Calculated properties

## trigonal In2Sn25S51 in No. 143
HSE06+D3 results
computed electronic band gap: 0.60 eV

## SrCa2F6 in I4/mmm, at 600 K
r2SCAN meta-GGA results
lattice thermal conductivity along the a axis: 3.2 W m-1 K-1
κ_L,b: 3.2 W m-1 K-1
lattice thermal conductivity κ_l in the c direction: 2.3 W m-1 K-1

## HfZr3O8 in P2/m
DD-PBE0 results
computed electronic band gap: 5.74 eV

## orthorhombic Tl2TiO3 in No. 62, n-type carriers
r²SCAN with spin–orbit coupling results
largest ratio of power factor to scattering time at 300 K: 5.8 ×10¹⁰ W/(m K² s)
largest ratio of power factor to scattering time at 600 K: 18 ×10¹⁰ W/(m K² s)
largest ratio of power factor to scattering time at 900 K: 32 ×10¹⁰ W/(m K² s)

## orthorhombic Na2UO2(BO3) in No. 63
r²SCAN+U results
average volume per atom: 12.8 Å³/atom

## tetragonal MgZnSnSe4 in No. 82, temp. 600 K
r²SCAN+rVV10 results
κ_lat: 2.3 W m-1 K-1
isotopically pure κ_ph: 2.3 W m-1 K-1
κ_lat (grain size 100 nm): 1.6 W m-1 K-1
phonon thermal diffusivity D_ph: 1.5 mm²/s
C_V/V: 1.55 MJ/(m³ K)
specific-heat-weighted anharmonic phonon linewidth in percent of frequency: 2.9

## rhombohedral CdInAsS in No. 160
r²SCAN+rVV10 results
ab-plane effective electron mass: 0.065 m0
electron effective mass along c: 0.094 m0

## orthorhombic GdYbS3 in No. 63
r²SCAN shifted to the HSE06 gap results
computed absorption threshold measured from the band-gap energy: 0.08 eV
E_onset (direct absorption, α = 10/μm): 1.85 eV
α_dir(589 nm): 59 per μm
photovoltaic efficiency limit of a 0.5 μm film from direct optical transitions: 26.9 %